Computed values

C5H4N2O5Pb (P21/c), (10-1) surface, ending in H (out of CHN) over half a plane of Pb2H2O2, CN (out of CHN) and H2O2, from the bulk band edges by DFT-HSE06 → surface EA 2.65 eV
Sr2CoCuP2 (P-6m2), (11-20) surface, 7.8 Å film by DFT-HSE06 → surface EA 2.25 eV
Rb2O, (10-10) thin film, about 14 Å thick, with Cs for the outermost Rb by DFT-HSE06 → EA 1.25 eV
Au2Sr2PAs(11-20) (No. 187), 8.8 Å film by DFT-r2SCAN → surface EA 3.08 eV
SrMgO2 (Pnma), (101) surface, ending in Mg over O, from the bulk band edges by DFT-HSE06 → surface EA -0.27 eV
SnSe2(10-17) (No. 166), outermost layer Se, subsurface Sn, from the bulk band edges by DFT-HSE06 → surface EA 5.47 eV; vs measured: SnSe2 (P-3m1): surface electron affinity 5.18 eV (n-type)
monoclinic ScOF(100), outermost layer F, subsurface Sc, from the bulk band edges by DFT-r2SCAN → surface EA 2.86 eV
Au2RbPSe4(100) (No. 23), 12.8 Å film by r2SCAN+D3(BJ)-ATM → surface EA 3.09 eV
Al4C2SeS (I-4), (110) surface, ending in Al over CSe, from the bulk band edges by DFT-HSE06 → surface EA 4.01 eV
TiVO3 (R-3), (0001) surface, ending in V over 3 O, from the bulk band edges by DFT-HSE06 → surface EA 1.97 eV
Ge2Si3(110) (No. 15), 9.3 Å film, hydrogen-capped by DFT-r2SCAN → surface EA 3.32 eV
ReTl2Cl6(111) (No. 225), 22.5 Å film by DFT-HSE06 (remark: not the ground state) → surface EA 4.15 eV
Ba4As2O(100) (No. 107), 12.6 Å film by DFT-r2SCAN → surface EA 2.07 eV
HgRb2O2(001) (No. 139), outermost layer Rb, subsurface O, from the bulk band edges by DFT-r2SCAN → surface EA 0.39 eV
CdMgGe2As4(001) (No. 82), outermost layer half a layer of As, subsurface CdGe, from the bulk band edges by r2SCAN+rVV10 → surface EA 4.48 eV
Ti4Sr3BaO12(001) (No. 123), outermost layer BaO, subsurface TiO2, from the bulk band edges by DFT-r2SCAN → surface EA 0.78 eV